Simulation summary

TlTbSe2 (R-3m) by r2SCAN+rVV10 => heat capacity at 50 K and constant volume 53.2 J/(mol K), heat capacity at 100 K and constant volume 82.0 J/(mol K), heat capacity at 200 K and constant volume 94.8 J/(mol K), heat capacity at 298 K and constant volume 97.2 J/(mol K), heat capacity at 600 K and constant volume 99.2 J/(mol K), heat capacity at 1000 K and constant volume 99.6 J/(mol K)
Al₂Ti₆C (Fm3̄m, cubic) by r2SCAN => heat capacity at 50 K and constant volume 34.2 J/(mol K), heat capacity at 100 K and constant volume 105.3 J/(mol K), heat capacity at 200 K and constant volume 172.8 J/(mol K), heat capacity at 298 K and constant volume 196.2 J/(mol K), heat capacity at 600 K and constant volume 216.0 J/(mol K), heat capacity at 1000 K and constant volume 221.4 J/(mol K)
NbRhO₄ (P2/c, monoclinic) by r2SCAN => heat capacity at 50 K and constant volume 10.8 J/(mol K), heat capacity at 100 K and constant volume 37.2 J/(mol K), heat capacity at 200 K and constant volume 84.0 J/(mol K), heat capacity at 298 K and constant volume 110.4 J/(mol K), heat capacity at 600 K and constant volume 137.4 J/(mol K), heat capacity at 1000 K and constant volume 145.2 J/(mol K)
Rb3Rh2Br9 (P63/mmc) by r2SCAN+rVV10 => heat capacity at 50 K and constant volume 182 J/(mol K), heat capacity at 100 K and constant volume 274 J/(mol K), heat capacity at 200 K and constant volume 325 J/(mol K), heat capacity at 298 K and constant volume 337 J/(mol K), heat capacity at 600 K and constant volume 346 J/(mol K), heat capacity at 1000 K and constant volume 349 J/(mol K)
rock-salt ScSe by r2SCAN => heat capacity at 50 K and constant volume 16.0 J/(mol K), heat capacity at 100 K and constant volume 33.4 J/(mol K), heat capacity at 200 K and constant volume 44.6 J/(mol K), heat capacity at 298 K and constant volume 47.4 J/(mol K), heat capacity at 600 K and constant volume 49.2 J/(mol K), heat capacity at 1000 K and constant volume 49.6 J/(mol K)
BiGeTe₃ (C2/m, monoclinic) by r2SCAN+rVV10 => heat capacity at 50 K and constant volume 77.0 J/(mol K), heat capacity at 100 K and constant volume 108.0 J/(mol K), heat capacity at 200 K and constant volume 120.0 J/(mol K), heat capacity at 298 K and constant volume 122.5 J/(mol K), heat capacity at 600 K and constant volume 124.0 J/(mol K), heat capacity at 1000 K and constant volume 124.5 J/(mol K)
CuLa₃O₂S₃ (Pnma, orthorhombic) by r2SCAN => heat capacity at 50 K and constant volume 54.0 J/(mol K), heat capacity at 100 K and constant volume 121.5 J/(mol K), heat capacity at 200 K and constant volume 182.7 J/(mol K), heat capacity at 298 K and constant volume 202.5 J/(mol K), heat capacity at 600 K and constant volume 218.7 J/(mol K), heat capacity at 1000 K and constant volume 222.3 J/(mol K)
SnGa₄Sb₂Te (I4̄2m, tetragonal) by r2SCAN+rVV10 => heat capacity at 50 K and constant volume 77.6 J/(mol K), heat capacity at 100 K and constant volume 140.0 J/(mol K), heat capacity at 200 K and constant volume 180.8 J/(mol K), heat capacity at 298 K and constant volume 190.4 J/(mol K), heat capacity at 600 K and constant volume 197.6 J/(mol K), heat capacity at 1000 K and constant volume 198.4 J/(mol K)
CuAgSe (Cmcm, orthorhombic) by r2SCAN => heat capacity at 50 K and constant volume 39.0 J/(mol K), heat capacity at 100 K and constant volume 58.2 J/(mol K), heat capacity at 200 K and constant volume 69.6 J/(mol K), heat capacity at 298 K and constant volume 72.3 J/(mol K), heat capacity at 600 K and constant volume 74.1 J/(mol K), heat capacity at 1000 K and constant volume 74.7 J/(mol K)
Be2SeS (P-4m2) by r2SCAN => heat capacity at 50 K and constant volume 9.2 J/(mol K), heat capacity at 100 K and constant volume 28.4 J/(mol K), heat capacity at 200 K and constant volume 58.8 J/(mol K), heat capacity at 298 K and constant volume 75.6 J/(mol K), heat capacity at 600 K and constant volume 92.4 J/(mol K), heat capacity at 1000 K and constant volume 97.2 J/(mol K)
zavaritskite (BiOF) (P4/nmm, tetragonal) by r2SCAN => heat capacity at 50 K and constant volume 20.7 J/(mol K), heat capacity at 100 K and constant volume 41.4 J/(mol K), heat capacity at 200 K and constant volume 60.3 J/(mol K), heat capacity at 298 K and constant volume 67.2 J/(mol K), heat capacity at 600 K and constant volume 72.6 J/(mol K), heat capacity at 1000 K and constant volume 74.1 J/(mol K)
pyroxene NiCaGe₂O₆ by r2SCAN+U => heat capacity at 50 K and constant volume 23 J/(mol K), heat capacity at 100 K and constant volume 75 J/(mol K), heat capacity at 200 K and constant volume 147 J/(mol K), heat capacity at 298 K and constant volume 185 J/(mol K), heat capacity at 600 K and constant volume 228 J/(mol K), heat capacity at 1000 K and constant volume 241 J/(mol K)
Sn₄P₃ (R3̄m, rhombohedral) by r2SCAN => heat capacity at 50 K and constant volume 66.5 J/(mol K), heat capacity at 100 K and constant volume 120.4 J/(mol K), heat capacity at 200 K and constant volume 156.8 J/(mol K), heat capacity at 298 K and constant volume 165.9 J/(mol K), heat capacity at 600 K and constant volume 172.2 J/(mol K), heat capacity at 1000 K and constant volume 173.6 J/(mol K)
Ti5B6 (Cmmm) by r2SCAN => heat capacity at 50 K and constant volume 4 J/(mol K), heat capacity at 100 K and constant volume 42 J/(mol K), heat capacity at 200 K and constant volume 129 J/(mol K), heat capacity at 298 K and constant volume 184 J/(mol K), heat capacity at 600 K and constant volume 245 J/(mol K), heat capacity at 1000 K and constant volume 263 J/(mol K)
MoVSc₂O₆ (R3, rhombohedral) by r2SCAN+U => heat capacity at 50 K and constant volume 14 J/(mol K), heat capacity at 100 K and constant volume 60 J/(mol K), heat capacity at 200 K and constant volume 146 J/(mol K), heat capacity at 298 K and constant volume 190 J/(mol K), heat capacity at 600 K and constant volume 232 J/(mol K), heat capacity at 1000 K and constant volume 243 J/(mol K)
GaAlB₂O₆ (R3̄, rhombohedral) by r2SCAN => heat capacity at 50 K and constant volume 6 J/(mol K), heat capacity at 100 K and constant volume 34 J/(mol K), heat capacity at 200 K and constant volume 100 J/(mol K), heat capacity at 298 K and constant volume 144 J/(mol K), heat capacity at 600 K and constant volume 207 J/(mol K), heat capacity at 1000 K and constant volume 231 J/(mol K)